Computed values

Formula; Symmetry; Theory; Result
Ba5Si4; C2/m; DFT-r2SCAN; "ħω_p 0.97 eV; Fermi-surface rms average of vF 2.29 ×10⁵ m/s; interconnect figure of merit ρλ 135 ×10⁻¹⁶ Ω m²; minimum plasma frequency 0.86 eV; maximum plasma frequency 1.07 eV; product of bulk resistivity and mean free path (ρ0λ) along the optimal axis 123 ×10⁻¹⁶ Ω m²"
Rh2NiCr2; C2/m; DFT-r2SCAN; "ħω_p 2.75 eV; Fermi-surface rms average of vF 2.48 ×10⁵ m/s; interconnect figure of merit ρλ 17.5 ×10⁻¹⁶ Ω m²; minimum plasma frequency 2.48 eV; maximum plasma frequency 3.05 eV; product of bulk resistivity and mean free path (ρ0λ) along the optimal axis 14.9 ×10⁻¹⁶ Ω m²"
In2Ca5; Ibam; DFT-r2SCAN; "ħω_p 1.20 eV; Fermi-surface rms average of vF 2.53 ×10⁵ m/s; interconnect figure of merit ρλ 103 ×10⁻¹⁶ Ω m²; minimum plasma frequency 0.89 eV; maximum plasma frequency 1.34 eV; product of bulk resistivity and mean free path (ρ0λ) along the optimal axis 76.7 ×10⁻¹⁶ Ω m²"
Ga4CuNi5; P4/mmm; DFT-r2SCAN; "ħω_p 5.87 eV; Fermi-surface rms average of vF 6.12 ×10⁵ m/s; interconnect figure of merit ρλ 9.10 ×10⁻¹⁶ Ω m²; minimum plasma frequency 4.86 eV; maximum plasma frequency 6.32 eV; product of bulk resistivity and mean free path (ρ0λ) along the optimal axis 7.78 ×10⁻¹⁶ Ω m²"
Au2AgGeSe4; I222; r2SCAN+rVV10; "ħω_p 1.63 eV; Fermi-surface rms average of vF 1.85 ×10⁵ m/s; interconnect figure of merit ρλ 36.4 ×10⁻¹⁶ Ω m²; minimum plasma frequency 1.58 eV; maximum plasma frequency 1.68 eV; product of bulk resistivity and mean free path (ρ0λ) along the optimal axis 32.9 ×10⁻¹⁶ Ω m²"
Ga12FeDy4; Im-3m; DFT-r2SCAN; "ħω_p 4.01 eV; Fermi-surface rms average of vF 6.39 ×10⁵ m/s; interconnect figure of merit ρλ 21.0 ×10⁻¹⁶ Ω m²; degree of transport spin polarisation -23 %"
RuMnNbSi; F-43m; DFT-r2SCAN; "ħω_p 1.10 eV; Fermi-surface rms average of vF 3.27 ×10⁵ m/s; interconnect figure of merit ρλ 142 ×10⁻¹⁶ Ω m²"
BiMn6O12P; F-43m; r2SCAN+U; "ħω_p 1.40 eV; Fermi-surface rms average of vF 1.89 ×10⁵ m/s; interconnect figure of merit ρλ 50.0 ×10⁻¹⁶ Ω m²; degree of transport spin polarisation 100 %"
SnScLa2; P4/mmm; DFT-r2SCAN; "ħω_p 2.88 eV; Fermi-surface rms average of vF 2.66 ×10⁵ m/s; interconnect figure of merit ρλ 17.2 ×10⁻¹⁶ Ω m²; minimum plasma frequency 2.31 eV; maximum plasma frequency 3.13 eV; product of bulk resistivity and mean free path (ρ0λ) along the optimal axis 14.6 ×10⁻¹⁶ Ω m²"
Pu2Mo3Si4; P21/c; DFT-r2SCAN; "ħω_p 1.76 eV; Fermi-surface rms average of vF 1.58 ×10⁵ m/s; interconnect figure of merit ρλ 29.3 ×10⁻¹⁶ Ω m²; minimum plasma frequency 1.52 eV; maximum plasma frequency 1.93 eV; product of bulk resistivity and mean free path (ρ0λ) along the optimal axis 24.9 ×10⁻¹⁶ Ω m²"
PtNi5; Amm2; DFT-r2SCAN; "ħω_p 5.63 eV; Fermi-surface rms average of vF 3.40 ×10⁵ m/s; interconnect figure of merit ρλ 7.33 ×10⁻¹⁶ Ω m²; minimum plasma frequency 5.08 eV; maximum plasma frequency 6.32 eV; product of bulk resistivity and mean free path (ρ0λ) along the optimal axis 5.48 ×10⁻¹⁶ Ω m²"
Mg5Ca; P6/mmm; DFT-r2SCAN; "ħω_p 5.15 eV; Fermi-surface rms average of vF 7.04 ×10⁵ m/s; interconnect figure of merit ρλ 14.2 ×10⁻¹⁶ Ω m²; minimum plasma frequency 4.97 eV; maximum plasma frequency 5.49 eV; product of bulk resistivity and mean free path (ρ0λ) along the optimal axis 13.1 ×10⁻¹⁶ Ω m²"
HfTi4N4; I4/m; DFT-r2SCAN; "ħω_p 4.06 eV; Fermi-surface rms average of vF 3.89 ×10⁵ m/s; interconnect figure of merit ρλ 12.3 ×10⁻¹⁶ Ω m²; minimum plasma frequency 3.84 eV; maximum plasma frequency 4.48 eV; product of bulk resistivity and mean free path (ρ0λ) along the optimal axis 10.6 ×10⁻¹⁶ Ω m²"
PtIr2Hf; P4/mmm; DFT-r2SCAN; "ħω_p 5.46 eV; Fermi-surface rms average of vF 6.63 ×10⁵ m/s; interconnect figure of merit ρλ 11.5 ×10⁻¹⁶ Ω m²; minimum plasma frequency 5.05 eV; maximum plasma frequency 5.65 eV; product of bulk resistivity and mean free path (ρ0λ) along the optimal axis 10.7 ×10⁻¹⁶ Ω m²"
InNb4C2Se; P-6m2; DFT-r2SCAN; "ħω_p 4.39 eV; Fermi-surface rms average of vF 5.39 ×10⁵ m/s; interconnect figure of merit ρλ 14.6 ×10⁻¹⁶ Ω m²; minimum plasma frequency 2.28 eV; maximum plasma frequency 5.13 eV; product of bulk resistivity and mean free path (ρ0λ) along the optimal axis 11.1 ×10⁻¹⁶ Ω m²"
Ga2MnHf; P4/mmm; DFT-r2SCAN; "ħω_p 3.68 eV; Fermi-surface rms average of vF 5.00 ×10⁵ m/s; interconnect figure of merit ρλ 20.2 ×10⁻¹⁶ Ω m²; minimum plasma frequency 3.55 eV; maximum plasma frequency 3.74 eV; product of bulk resistivity and mean free path (ρ0λ) along the optimal axis 19.4 ×10⁻¹⁶ Ω m²"
Pt3Rh2Fe3; Immm; DFT-r2SCAN; "ħω_p 4.13 eV; Fermi-surface rms average of vF 3.85 ×10⁵ m/s; interconnect figure of merit ρλ 13.3 ×10⁻¹⁶ Ω m²; minimum plasma frequency 3.67 eV; maximum plasma frequency 4.40 eV; product of bulk resistivity and mean free path (ρ0λ) along the optimal axis 11.5 ×10⁻¹⁶ Ω m²"
Ti3N2; R-3c; DFT-r2SCAN; "ħω_p 2.92 eV; Fermi-surface rms average of vF 3.10 ×10⁵ m/s; interconnect figure of merit ρλ 19.1 ×10⁻¹⁶ Ω m²; minimum plasma frequency 2.66 eV; maximum plasma frequency 3.39 eV; product of bulk resistivity and mean free path (ρ0λ) along the optimal axis 14.6 ×10⁻¹⁶ Ω m²"
Al8Fe4Hf; I4/mmm; DFT-r2SCAN; "ħω_p 3.62 eV; Fermi-surface rms average of vF 4.17 ×10⁵ m/s; interconnect figure of merit ρλ 17.8 ×10⁻¹⁶ Ω m²; minimum plasma frequency 2.94 eV; maximum plasma frequency 3.92 eV; product of bulk resistivity and mean free path (ρ0λ) along the optimal axis 15.3 ×10⁻¹⁶ Ω m²"
AlSc6As2Se3; C2/m; DFT-r2SCAN; "ħω_p 3.11 eV; Fermi-surface rms average of vF 5.05 ×10⁵ m/s; interconnect figure of merit ρλ 26.6 ×10⁻¹⁶ Ω m²; minimum plasma frequency 2.88 eV; maximum plasma frequency 3.28 eV; product of bulk resistivity and mean free path (ρ0λ) along the optimal axis 23.8 ×10⁻¹⁶ Ω m²"
Ni4Zr3Ge2Si2; Immm; DFT-r2SCAN; "ħω_p 1.60 eV; Fermi-surface rms average of vF 2.87 ×10⁵ m/s; interconnect figure of merit ρλ 74.3 ×10⁻¹⁶ Ω m²; minimum plasma frequency 0.94 eV; maximum plasma frequency 1.95 eV; product of bulk resistivity and mean free path (ρ0λ) along the optimal axis 55.4 ×10⁻¹⁶ Ω m²"
Mo2Hf4C3As3; C2/c; DFT-r2SCAN; "ħω_p 2.52 eV; Fermi-surface rms average of vF 3.66 ×10⁵ m/s; interconnect figure of merit ρλ 29.9 ×10⁻¹⁶ Ω m²; minimum plasma frequency 2.32 eV; maximum plasma frequency 2.67 eV; product of bulk resistivity and mean free path (ρ0λ) along the optimal axis 26.8 ×10⁻¹⁶ Ω m²"
TiMnTe3; R-3; r2SCAN+rVV10; "ħω_p 0.48 eV; Fermi-surface rms average of vF 1.81 ×10⁵ m/s; interconnect figure of merit ρλ 479 ×10⁻¹⁶ Ω m²; minimum plasma frequency 0.30 eV; maximum plasma frequency 0.72 eV; product of bulk resistivity and mean free path (ρ0λ) along the optimal axis 258 ×10⁻¹⁶ Ω m²"
Ir4NiCa2Ge3; P-4m2; DFT-r2SCAN; "ħω_p 2.70 eV; Fermi-surface rms average of vF 3.58 ×10⁵ m/s; interconnect figure of merit ρλ 26.4 ×10⁻¹⁶ Ω m²; minimum plasma frequency 2.28 eV; maximum plasma frequency 2.89 eV; product of bulk resistivity and mean free path (ρ0λ) along the optimal axis 24.8 ×10⁻¹⁶ Ω m²"